Calculated properties

According to r²SCAN, Ba3Sb2O6 (C2/m) has a hole effective mass at 3° from the a axis of 0.29 m_0, a b-axis hole effective mass of 0.60 m_0 and a mh at 3° to the (001) plane normal of 5.7 m_0.
At the r2SCAN+rVV10 level, Rb2Zn3Se4 (Ibam, orthorhombic) shows a hole eff. mass (a direction) of 1.6 m_0, a hole effective mass along the c axis of 1.7 m_0 and a b-axis hole effective mass of 1.8 m_0.
According to r²SCAN, Ba2Lu2O5 (P4/mmm, tetragonal) has a hole eff. mass (ab plane) of 1.2 m_0.
According to r²SCAN, AcO(NO3) (Pmmn, orthorhombic) has a b-axis hole effective mass of 1.6 m_0, a hole eff. mass (a direction) of 3.7 m_0 and a hole effective mass along the c axis of 5.5 m_0.
At the r²SCAN level, YAg5Se4 (Immm, orthorhombic) shows a hole eff. mass (a direction) of 0.084 m_0, a b-axis hole effective mass of 1.1 m_0 and a hole effective mass along the c axis of 2.1 m_0.
At the r²SCAN level, Na5TlS4 (P2_1/m, monoclinic) shows an effective hole mass along a direction tilted 2° from the normal to the b–c plane of 0.46 m_0, a hole effective mass at 2° from the c axis of 2.8 m_0 and a b-axis hole effective mass of 2.8 m_0.
According to r2SCAN+U, Ca2MnF6 (P4_2/mnm, tetragonal) has a hole eff. mass (ab plane) of 4.8 m_0.
At the r2SCAN+rVV10 level, C28H22N2Nd2O18 (P-1, triclinic) shows a hole mass 4° off [1−11] of 2.8 m_0, a hole effective mass mh* at 23° from [010] of 18 m_0 and a hole mass 26° off [10−1] of 49 m_0.
According to r²SCAN, Y3TiO5(OH)3 (P2_1/m, monoclinic) has a b-axis hole effective mass of 0.93 m_0, a hole mass 12° off [101] of 13 m_0 and a hole mass 16° off [10−1] of 46 m_0.
According to r²SCAN, Li4CrO5 (C2/c, monoclinic) has a hole effective mass at 20° from the a axis of 1.3 m_0, a b-axis hole effective mass of 4.5 m_0 and a mh at 20° to the (001) plane normal of 6.8 m_0.
At the r2SCAN+rVV10 level, Sn(PF6)F (P1, triclinic) shows a hole mass 18° off [111] of 3.9 m_0 and a hole mass 16° off [1−1−1] of 5.0 m_0.
According to r²SCAN, Sr2PdSnO6 (P21/c) has a hole effective mass at 10° from the a axis of 2.3 m_0, a b-axis hole effective mass of 2.4 m_0 and a mh at 10° to the (001) plane normal of 3.0 m_0.
At the r2SCAN+U level, La2NiGeO6 (C2/m) shows a hole effective mass perpendicular to the bc plane of 0.85 m_0, a hole effective mass along the c axis of 1.8 m_0 and a b-axis hole effective mass of 1.9 m_0.
At the r²SCAN level, La2TcO5 (I4/m, tetragonal) shows a hole eff. mass (ab plane) of 14 m_0 and a hole effective mass along the c axis of 1.8 m_0.
According to r2SCAN+rVV10, CaNdInBr6 (P-31c, trigonal) has a hole eff. mass (ab plane) of 0.83 m_0 and a hole effective mass along the c axis of 0.77 m_0.
According to r²SCAN, double perovskite Ca2ScSbO6 has a mh at 16° to the (001) plane normal of 3.3 m_0, a b-axis hole effective mass of 5.2 m_0 and a hole effective mass at 16° from the a axis of 5.3 m_0.
At the r²SCAN level, Fr2(NO2)(NO3) (Ima2, orthorhombic) shows a hole effective mass along the c axis of 32 m_0.
According to r²SCAN, LaPtO3 (Pbcm, orthorhombic) has a b-axis hole effective mass of 2.9 m_0, a hole effective mass along the c axis of 5.9 m_0 and a hole eff. mass (a direction) of 42 m_0.
At the r2SCAN+rVV10 level, Na3Mn2PaTe6 (C2/m) shows a b-axis hole effective mass of 0.78 m_0, a hole mass 10° off [101] of 0.88 m_0 and a hole mass 14° off [10−1] of 6.3 m_0.
According to r2SCAN+rVV10, NaInSn2F8 (P2/m, monoclinic) has a hole effective mass mh* normal to the (001) plane of 3.5 m_0, a b-axis hole effective mass of 5.5 m_0 and a hole eff. mass (a direction) of 14 m_0.
At the r2SCAN+U level, AgCuFe2O4 (P-6m2) shows a hole eff. mass (ab plane) of 2.7 m_0.
At the r²SCAN level, FeTh2Se5 (C2/c) shows a mh at 23° to the (001) plane normal of 2.7 m_0, an effective hole mass mh parallel to [10−1] of 4.3 m_0 and a b-axis hole effective mass of 6.2 m_0.
At the r²SCAN level, ZnAuF6 (P2_1/c, monoclinic) shows a b-axis hole effective mass of 4.1 m_0, a hole effective mass at 2° from the a axis of 4.5 m_0 and a mh at 2° to the (001) plane normal of 19 m_0.
At the r²SCAN level, Ba2CrUS6 (C2/m, monoclinic) shows a b-axis hole effective mass of 2.2 m_0 and a hole effective mass along the c axis of 2.5 m_0.